Computed values

Formula, Space group, Functional, Result
GeAs2Te4, Pnma, r2SCAN + spin-orbit coupling, valence spin splitting 0.00 meV; valence spin splitting coefficient α 0.00 eV Å; conduction spin splitting 0.00 meV; conduction spin splitting coefficient α 0.00 eV Å
ordered Mg0.75Cd0.25Cl2, R-3m, r2SCAN + spin-orbit coupling, valence spin splitting 0.00 meV; valence spin splitting coefficient α 0.00 eV Å; conduction spin splitting 0.00 meV; conduction spin splitting coefficient α 0.00 eV Å
SrB2S4, I4/m, r2SCAN + spin-orbit coupling, valence spin splitting 0.00 meV; valence spin splitting coefficient α 0.00 eV Å; conduction spin splitting 0.00 meV; conduction spin splitting coefficient α 0.00 eV Å
lead diselenide, Pnnm, r2SCAN + spin-orbit coupling, valence spin splitting 0.00 meV; valence spin splitting coefficient α 0.00 eV Å; conduction spin splitting 0.00 meV; conduction spin splitting coefficient α 0.00 eV Å
ZnCdCs2Cl6, Fm-3m, r2SCAN + spin-orbit coupling, valence spin splitting 0.00 meV; valence spin splitting coefficient α 0.00 eV Å; conduction spin splitting 0.00 meV; conduction spin splitting coefficient α 0.00 eV Å
CrH2C4PO4, Cmce, r2SCAN + spin-orbit coupling, valence spin splitting 0.00 meV; valence spin splitting coefficient α 0.00 eV Å; conduction spin splitting 0.00 meV; conduction spin splitting coefficient α 0.00 eV Å
thallium cadmium triiodide, Pnma, r2SCAN + spin-orbit coupling, valence spin splitting 0.00 meV; valence spin splitting coefficient α 0.00 eV Å; conduction spin splitting 0.00 meV; conduction spin splitting coefficient α 0.00 eV Å
MgLiSbO4, Imma, r2SCAN + spin-orbit coupling, valence spin splitting 0.00 meV; valence spin splitting coefficient α 0.00 eV Å; conduction spin splitting 0.00 meV; conduction spin splitting coefficient α 0.00 eV Å
Cs2LaLuS4, P-3m1, r2SCAN + spin-orbit coupling, valence spin splitting 0.00 meV; valence spin splitting coefficient α 0.00 eV Å; conduction spin splitting 0.00 meV; conduction spin splitting coefficient α 0.00 eV Å
HgCuSeCl, Pbam, r2SCAN + spin-orbit coupling, valence spin splitting 0.00 meV; valence spin splitting coefficient α 0.00 eV Å; conduction spin splitting 0.00 meV; conduction spin splitting coefficient α 0.00 eV Å
Cu2SrO2, I41/amd, r2SCAN + spin-orbit coupling, valence spin splitting 0.00 meV; valence spin splitting coefficient α 0.00 eV Å; conduction spin splitting 0.00 meV; conduction spin splitting coefficient α 0.00 eV Å
TlRbB2Cl8, P-3, r2SCAN + spin-orbit coupling, valence spin splitting 0.00 meV; valence spin splitting coefficient α 0.00 eV Å; conduction spin splitting 0.00 meV; conduction spin splitting coefficient α 0.00 eV Å
MgCeI6, P-31m, r2SCAN + spin-orbit coupling, valence spin splitting 0.00 meV; valence spin splitting coefficient α 0.00 eV Å; conduction spin splitting 0.00 meV; conduction spin splitting coefficient α 0.00 eV Å
Pb3GeSe4, R3m, r2SCAN + spin-orbit coupling, valence spin splitting 39 meV; valence spin splitting coefficient α 0.30 eV Å; conduction spin splitting 130 meV; conduction spin splitting coefficient α 0.38 eV Å
Hf15BaO31, P1, r2SCAN + spin-orbit coupling, valence spin splitting 7 meV; valence spin splitting coefficient α 0.06 eV Å; conduction spin splitting 2 meV
AlGaS3, Cc, r2SCAN + spin-orbit coupling, valence spin splitting 1 meV; conduction spin splitting 0.00 meV